Computed values

When La6SiP2Se3 (C2/m, monoclinic) is calculated with r2SCAN+rVV10, the bare intraband plasma frequency ħω_p is 3.58 eV, the lowest principal unscreened plasma frequency is 3.41 eV, the lowest plasmon energy is 12.27 eV, the solar absorptance at zero transmittance is 67 %, the visible light transmittance of a 10 nm film is 62 % and the width of the photon-energy range with hyperbolic dispersion is 0.00 eV.
When ZnNiTiO4 (Imma, orthorhombic) is calculated with hybrid DFT (HSE06), the calculated electronic band gap is 2.94 eV.